Computed values

LiTc2Br8 (P1) by r2SCAN+rVV10 => mean Bader basin volume (Li) 3.7 Å³, mean Bader basin volume (Tc) 14.2 Å³, mean Bader basin volume (Br) 32.6 Å³
Hf3FeNi2 (No. 65) by r2SCAN + SOC => orbital moments (spins along c, Fe) 0.014 μB, orbital moments (spins along a, Fe) 0.019 μB
Nb14AlSn (No. 123) by r²SCAN => bulk modulus 168 GPa
P6_3/mmc Dy(0001)/Ibam SiSe2(010) junction by r2SCAN+rVV10 => shortest distance across 2.71 Å, interface dipole -0.947 eV